Calculated properties

Compound & Space group & Case & Functional & Remark & Result \\
\hline
monoclinic Cu$_{2}$SbPS$_{8}$ & C2 & - & DD-r2SCANH & - & computed band gap 1.8 eV \\
tetragonal SrPbTe$_{2}$ & I4$_{1}$/amd & - & r2SCAN+rVV10 & - & energy above competing phases 14 meV/atom \\
BaCu4VO(PO4)4 & P4212 & - & r2SCAN+U & - & net moment 0.0 μB per atom \\
monoclinic KEuSiS$_{4}$ & P2$_{1}$ & - & LAK & - & energy of formation -1.5 eV per atom \\
PtRuP8F24 & C2 & (110) surface & r2SCAN+rVV10 & perhaps lowered by a distortion & surface energy 0.1 J/m² \\
tetragonal Sr$_{2}$ZnN$_{2}$ & I4/mmm & Eu dopant on a Sr site, in the growth that favours it most & r2SCAN with HSE06 band edges & further charges may be stable & formation energy with Fermi level at valence band top (charge +3) -0.11 eV; formation energy with Fermi level at valence band top (charge +2) -0.65 eV; formation energy with Fermi level at valence band top (charge +1) -0.92 eV; formation energy with Fermi level at valence band top (charge 0) 0.12 eV; formation energy with Fermi level at valence band top (charge -1) 2.11 eV \\
monoclinic Y$_{2}$RhSi$_{2}$ & C2/m & no spin & r2SCAN+rVV10 & - & energy of formation -1.0 eV per atom \\
Na2TiF6 & P321 & - & r2SCAN & - & electrons per atom (filled shells, Ti 3d) 1.7; band centre from the valence band top (filled shells, Ti 3d) -2.37 eV; electrons per atom (filled shells, F 2p) 5.6; band centre from the valence band top (filled shells, F 2p) -1.15 eV \\
tetragonal Pd$_{4}$ZnAl$_{3}$ & I4/mmm & - & r2SCAN & - & ratio of the second-greatest to the greatest of the three principal plasma energies 1; share of sunlight that a flat surface absorbs 23 %; transmittance of daylight through a film 10 nm thick 68 %; plasmonic quality −ε1/ε2 at 800 nm 8.39; reflectance at 800 nm 95 %; contrast of the reflectance between polarisations at 800 nm 0 points \\
tetragonal Ba$_{2}$RhAuGe & P4/nmm & - & r2SCAN & - & absorption of a small sphere in water (400 to 700 nm) 31 μm²/μm³; absorption of a small sphere in water (700 to 1350 nm) 8.8 μm²/μm³ \\
Mg2Ag6Zn3 & C2/m & - & r2SCAN & - & absorption of a small sphere in water (400 to 700 nm) 16 μm²/μm³; absorption of a small sphere in water (700 to 1350 nm) 2.3 μm²/μm³ \\
C13H8AgF3N4O3S2 & P-1 & - & HSE06 & - & computed band gap 2.8 eV \\
orthorhombic C$_{3}$Te$_{2}$ & Cmce & - & r2SCAN & doubtful: it includes the strain energy of another functional's geometry & energy of formation 1.0 eV per atom \\
CaCoF5 & C2/m & - & r2SCAN+U & - & elastic constant (C46) -12.8 GPa \\
monoclinic Co$_{4}$InO$_{8}$ & C2/m & - & r2SCAN+U & - & energy above hull 115 meV/atom; density 5.71 g/cm³ \\
3R-silver gallate & - & at 300 K & r2SCAN & - & lattice thermal conductivity (a) 20 W/(m K); lattice thermal conductivity (b) 20 W/(m K); lattice thermal conductivity (c) 29 W/(m K) \\